Computed values

r2SCAN+rVV10 run on 3R-MoSSe, 2D sheet, layer count 3 finished: cleavage energy E_cl = 0.43 J/m²